LiNb2O5 (space group Cmcm, no. 63) by PBEsol+DMFT at 600 K -> magnetic-ion PDOS normalized to the total DOS at the poorer DMFT gap edge (0 when the gap is absent or determined by a wide band) 0.00 %
Ir5Mg6Zn (space group Cmmm, no. 65) by r2SCAN meta-GGA -> calculated band-gap energy 0.00 eV
Sc12Ni6Ag (space group Im-3) by r2SCAN meta-GGA -> nearest-neighbour Ni–Ni distance 2.36 Å, shortest Sc–Ni bond length 2.44 Å, shortest Sc–Ag bond length 3.16 Å
La3S2Se (space group Immm, no. 71) by r2SCAN+rVV10 -> shortest La–S bond length 2.93 Å, shortest La–Se bond length 2.97 Å
CoPt2Sc8 (space group C2/m, no. 12) by r2SCAN meta-GGA -> Sc-3d N(EF) per eV per Sc atom 0.78, Co-3d N(EF) per eV per Co atom 0.20, Pt-5d N(EF) per eV per Pt atom 0.12
Si9C84O7 glass (mass density 2.307 g cm⁻³) by r2SCAN+rVV10 (remark: a learned potential made the glass; this method failed its lab check; its conductivities tend to be low) -> Allen–Feldman thermal conductivity κAF at T = 600 K 2.10 W/(m K)
C2GeSi (space group Pmc21, no. 26) by an optimally tuned hybrid (PBE-based) -> tuned percentage of short-range HF exchange 22.5 %, Wannier function spread (tuning orbital) 2.27 Å²
GeTe5Y6 (space group C2/m, no. 12) by r2SCAN+rVV10 -> ΔEf -1.56 eV/atom
Cu2Cr3GeS8 (space group R-3m) by r2SCAN meta-GGA -> n(Cu 3d) per atom summed over filled states 9.6, EF-referenced center of mass of the occupied Cu 3d partial DOS -2.09 eV, n(Cr 3d) per atom summed over filled states 4.7, EF-referenced center of mass of the occupied Cr 3d partial DOS -2.21 eV, n(Ge 4s) per atom summed over filled states 1.3, EF-referenced center of mass of the occupied Ge 4s partial DOS -9.22 eV
IrNi5Zn6(010) (space group Cmmm, no. 65), film 12.2 angstroms in thickness by DFT-LDA -> electronic density of states near the Fermi level (within about 0.2 eV) 0.437 states/eV per atom
Cr2F5 (space group C2/c), at 300 K by r2SCAN+U -> median heat-carrier speed in the least thermally conductive direction 1.7 km/s, τ_median of heat carriers along the axis of smallest κ 2.6 ps
Rb3Pu3SnSe8 (space group R-3m) by r2SCAN+rVV10 -> unscreened plasma frequency 1.10 eV, Fermi velocity vF (rms) 1.38 ×10⁵ m/s, figure of merit ρ0λ 147 ×10⁻¹⁶ Ω m², min. plasma freq. 0.23 eV, largest principal plasma frequency 1.34 eV, ρλ along the most favorable axis 101 ×10⁻¹⁶ Ω m²
Bi3Ca5 (space group P63/mcm, no. 193) by r2SCAN+rVV10 -> Wulff shape elongation 1, Wulff shape flatness 1.36, Wulff-shape surface energy Σγ_hkl A_hkl/ΣA_hkl 0.68 J m⁻², E_form (5 nm NP) -0.861 eV/atom, ECS sphericity 0.93
garnet-type Cr2Ge3Mn3O12 by r2SCAN+SOC -> total spin magnetisation (μ₀M_spin) 1.12 T; vs expt.: saturation moment per atom 0.51 μB (garnet, extrapolated to 0 K; not saturated at 60 kOe)
β-In0.25Ga1.75O3/β-Al1.25In0.25Ga0.5O3 on β-Al0.5Ga1.5O3(010) by a dielectric-dependent hybrid+SOC -> electron barrier from β-In0.25Ga1.75O3 into β-Al1.25In0.25Ga0.5O3 1.01 eV, calculated Eg(β-In0.25Ga1.75O3) 4.89 eV, calculated Eg(β-Al1.25In0.25Ga0.5O3) 6.02 eV
In5LaRh (space group P4/mmm, no. 123) by r2SCAN meta-GGA -> single-axis rms displacement u_rms (La, 0 K) 0.034 Å, single-axis rms displacement u_rms (Rh, 0 K) 0.037 Å, single-axis rms displacement u_rms (In, 0 K) 0.041 Å
Ti3NbC2N2 (space group R3m), (11-20) surface, 6.1 Å film by r2SCAN+rVV10 -> calculated band-gap energy 0.00 eV
HfO2 (space group Pca21, no. 29), Ni atom occupying a Hf lattice site (NiHf) by r2SCAN with HSE06 band edges (remark: further charges may be stable) -> trap level Et − Ev (1-/2-) 1.82 eV, trap depth Ec − Et (1-/2-) 4.26 eV
LuLa3O (space group Pm-3m) by r2SCAN meta-GGA -> electronic density of states near the Fermi level (within about 0.4 eV) 0.872 states/eV per atom
Pd9Sc5Si7 (space group P-6, no. 174) by r2SCAN meta-GGA -> ΔEf -0.94 eV/atom
KPrTe2 (space group R-3m) by r2SCAN+SOC -> 600 K thermoelectric power (TEP) without doping -61 uV/K, 900 K thermoelectric power (TEP) without doping -141 uV/K
Br2ORb4 (space group I4/mmm, no. 139), holes by HSE06+SOC -> maximum PF/τ at 300 K 28 ×10¹⁰ W/(m K² s), maximum PF/τ at 600 K 52 ×10¹⁰ W/(m K² s), maximum PF/τ at 900 K 66 ×10¹⁰ W/(m K² s)
Ba3MgS3Te2 (space group P-62m, no. 189) by r2SCAN+rVV10 -> calculated density 4.82 g/cm^3, energy above the lowest-energy combination of other phases 27 meV/atom, crystal binding energy relative to isolated atoms 4.44 eV/atom
Au3Bi2Cs3 (space group R-3m, no. 166) by r2SCAN+rVV10 -> avg. Bader vol. (Cs) 38.3 Å³, avg. Bader vol. (Au) 31.5 Å³, avg. Bader vol. (Bi) 42.3 Å³
HgSe2TeZn2(11-20) (space group P3m1, no. 156), film 4.2 angstroms in thickness by BLYP+D3 -> surface electron affinity 3.20 eV
PdPtSb2 (space group P-3m1, no. 164) by DFT (PBEsol) -> electrical resistivity at 300 K 17.4 μΩ cm
AsH2O4Rb (space group Fdd2, no. 43) by r2SCAN meta-GGA -> shortest H–O bond length 1.03 Å, shortest As–O bond length 1.66 Å, shortest Rb–O bond length 2.91 Å
SrZnOSe (space group Cmc21) by r2SCAN meta-GGA -> mean longitudinal optical phonon energy 37 meV
Cr(110) in contact with InTaO4(010) (wolframite type) by r2SCAN+rVV10 with HSE06 band edges -> barrier height ΦBn 1.10 eV
As4BeMgSn2 (space group I-4, no. 82), Sb atom occupying a Sn lattice site (SbSn), 2b (0, 0, 0.5) by HSE06 hybrid DFT -> trap level Et − Ev (1+/0) 1.26 eV, trap depth Ec − Et (1+/0) 0.01 eV
Ni2Pd4Pt3 (space group Cmmm, no. 65) by r2SCAN meta-GGA -> V/N 14.2 Å³ per atom
Tl4V2O7 (space group P-3m1) by r2SCAN shifted to the HSE06 gap -> direct absorption onset at α = 1 μm⁻¹ 3.29 eV, calculated absorption onset relative to the band gap 0.04 eV, direct absorption onset at α = 10 μm⁻¹ 3.82 eV, α_dir(589 nm) 0.00 per μm, ideal solar cell efficiency for a 0.5 μm thick absorber with direct absorption only 2.3 %